Computed values

AgRu₃La₆ (P2₁/m), 99Ru Mössbauer spectrum by DFT-r2SCAN -> mean isomer shift δ with respect to metallic ruthenium 0.33 mm/s
Ru₃V₃Si₂ (R3m), 99Ru Mössbauer spectrum by DFT-r2SCAN -> mean isomer shift δ with respect to metallic ruthenium -0.27 mm/s
RuNiGe (Cm), 99Ru Mössbauer spectrum by DFT-r2SCAN -> mean isomer shift δ with respect to metallic ruthenium -0.50 mm/s
Ru₃MgLa₂Sr₂O₁₂ (P1), 99Ru Mössbauer spectrum by DFT-r2SCAN -> mean isomer shift δ with respect to metallic ruthenium -0.30 mm/s